Calculated properties

Formula & Symmetry & Case & Method & Remark & Result \\
\hline
monoclinic AcAlBaSe$_{4}$ & P2$_{1}$/m, No. 11 & - & r2SCAN+rVV10 & - & mean Bader charge (Ba) 1.50 e; mean Bader charge (Al) 2.24 e; mean Bader charge (Ac) 2.03 e; mean Bader charge (Se) -1.44 e \\
monoclinic ordered In$_{0.8}$Al$_{0.2}$Sb$_{0.6}$P$_{0.4}$ & Cm, No. 8 & biaxially strained by -0.5% in the (001) plane & r2SCAN & - & energy relative to the unstrained cell 0.393 meV/atom; mean in-plane stress, positive in tension -0.426 GPa \\
orthorhombic NbPt$_{2}$ScSn$_{2}$ & Pmn2$_{1}$, No. 31 & - & r2SCAN & - & refractive indices for light polarised (along a) 4.212; refractive indices for light polarised (along b) 4.169; refractive indices for light polarised (along c) 4.180 \\
stibnite S$_{3}$Sb$_{2}$ & - & T = 300 K & r2SCAN+rVV10 & - & median free path (heat carriers) 13 nm; median speed (heat carriers) 1.9 km/s; median lifetime (heat carriers) 7.0 ps \\
Al–N–O glass (42.9 at.% Al, 14.3 at.% N and 42.9 at.% O) & - & C$_\text{Al}$ defect, averaged over sites, E$_{F}$ = E$_{VBM}$, μ$_{C}$ from graphite, μ_Al from fcc Al & r2SCAN & the same calculation in HSE06 failed its lab check in oxides; a learned potential made the glass & formation energy (charge +1) 4.63 eV; formation energy (charge 0) 7.46 eV; formation energy (charge -1) 9.22 eV \\
monoclinic Br$_{8}$CsCu$_{2}$Mo & C2/m, No. 12 & - & HSE06 & - & calculated least direct gap 0.67 eV \\
Hf2TiN2 & Pnma & - & r2SCAN & - & mean Bader basin volume (Hf) 14.3 Å³; mean Bader basin volume (Ti) 12.6 Å³; mean Bader basin volume (N) 11.9 Å³ \\
trigonal ordered Sn$_{0.25}$Si$_{0.75}$ & P-3m1, No. 164 & 3 GPa & r2SCAN & without LO-TO splitting & highest zone-center phonon 500 cm⁻¹ \\
trigonal Ba$_{7}$O$_{48}$Ta$_{16}$V & P-31m, No. 162 & - & r2SCANh & - & calculated band gap 3.8 eV \\
LBO (B$_{3}$LiO$_{5}$) & Pna2$_{1}$, No. 33 & electrons & HSE06 + spin-orbit coupling & - & Seebeck coefficient at 300 K (doping 1e+18 per cm³) -549 μV/K; Seebeck coefficient at 300 K (doping 1e+19 per cm³) -358 μV/K; Seebeck coefficient at 300 K (doping 1e+20 per cm³) -212 μV/K; Seebeck coefficient at 300 K (doping 1e+21 per cm³) -101 μV/K \\
cubic BHfRu$_{3}$ & Pm-3m, No. 221 & - & r2SCAN & - & unscreened plasma energy of free electrons 4.40 eV; lowest plasmon 13.58 eV; sunlight absorbed by an opaque piece 52 %; daylight through a 10 nm film 28 %; mean interband ε2 from 800 to 2500 nm 18 \\
Ti2PdSn & I4/mmm & - & r2SCAN & - & mean field temperature 441 K; Curie Weiss temperature 441 K; magnon bandwidth 566 meV \\
monoclinic Cs$_{2}$O$_{6}$Rb$_{3}$Re & C2/m, No. 12 & - & r2SCAN & - & electrons per atom (filled shells, Cs 5p) 5.9; band centre from the valence band top (filled shells, Cs 5p) -7.92 eV; electrons per atom (filled shells, Rb 4p) 6.0; band centre from the valence band top (filled shells, Rb 4p) -10.10 eV; electrons per atom (filled shells, Re 5d) 3.9; band centre from the valence band top (filled shells, Re 5d) -4.13 eV \\
monoclinic H$_{2}$ILi & P2$_{1}$/m, No. 11 & - & SevenNet-0+D3(BJ) (machine-learned potential) & doubtful & lowest optical phonon at the zone centre (negative if imaginary) -239.3 cm⁻¹ \\
CrBr2·2H2O & C2/m & - & r2SCAN+U+rVV10 & - & electrons per atom (filled shells, Br 4p) 5.6; band centre from the valence band top (filled shells, Br 4p) -3.37 eV \\
Ni5AlTe2 & I4/mmm & - & r2SCAN+rVV10 & - & bulk modulus 49 GPa \\
Na2Zn2O3 & P21/c & - & r2SCAN & - & mean Bader charge (Na) 0.86 e; mean Bader charge (Zn) 1.21 e; mean Bader charge (O) -1.38 e \\
tetragonal Ca$_{2}$MgSe$_{7}$Si$_{2}$ & P-42$_{1}$m, No. 113 & - & HSE06 & - & onset of strong absorption (10 per μm) 4.078 eV; reflectance at 589 nm 16.50 %; refractive index at 589 nm 2.368; extinction coefficient at 589 nm 0.000; refractive index at 193 nm 2.370; extinction coefficient at 193 nm 1.664 \\
tetragonal In$_{3}$PdTi$_{12}$ & P4/mmm, No. 123 & - & r2SCAN & - & cohesive energy 4.41 eV/atom; density 5.92 g/cm³ \\
monoclinic HfO$_{2}$(10-1)/Ba$_{2}$OTe(001) junction & - & - & r2SCAN+rVV10 & - & work of separation 0.84 J/m²; shortest distance across 2.54 Å; interface dipole 0.57 eV \\
cubic AlIrPtSc & F-43m, No. 216 & at the lattice parameters of MgScIrPt & r2SCAN & - & mean distance to the nearest neighbour 2.751 Å; mean distance from the Al site to its 8 nearest neighbours 2.751 Å \\
tetragonal Au$_{4}$CuMg$_{2}$ & I4/mmm, No. 139 & - & optB86b-vdW & - & formation energy -0.3 eV per atom \\
trigonal BiPSi & P3m1, No. 156 & - & r2SCAN+rVV10 & has imaginary modes & most imaginary phonon frequency -40 cm-1; highest phonon frequency 493 cm-1 \\
CaIrAl4 & Pmma & - & r2SCAN & - & colour CIELAB (L*) 80; colour CIELAB (a*) -2; colour CIELAB (b*) 0.00; colour CIELAB (C*) 2 \\